First-principles data

HfVCS (P-6m2) | PBEsol | unit cell volume: 101.4 Å³ | number of formula units Z: 2 | volume per atom: 12.68 Å³
Ti2HfIr2CoAl2 (P-4m2) | MACE-MPA-0 (machine-learned potential) | unit cell volume: 121.6 Å³ | number of formula units Z: 1 | volume per atom: 15.20 Å³
Fe7Pd (I4/mmm) | r2SCAN | unit-cell volume: 196.6 Å³ | number of formula units Z: 2 | volume per atom: 12.29 Å³
chalcopyrite CdSnAs2 | r2SCAN+rVV10 | unit cell volume (Z = 4): 447.6 Å³
GeS2 (Ibam) | PET-OMAD-S+D3(BJ) (machine-learned potential) (remark: doubtful: it relaxed to a cell whose proportions differ from the given one's by over 8%) | volume of the conventional unit cell (Z = 4): 280.0 Å³
La3Cu2 (I4/mmm) | SevenNet-l3i5 (machine-learned potential) (remark: doubtful: it relaxed to a cell whose proportions differ from the given one's by over 8%) | unit cell volume: 272.0 Å³ | number of formula units Z: 2
SnGe (C2/m) | LDA | cell volume V: 434.3 Å³ | number of atoms in the cell: 16
In2AlAs3 (C2221) | r2SCAN | volume of the unit cell (24 atoms): 634.0 Å³ | volume per atom: 26.42 Å³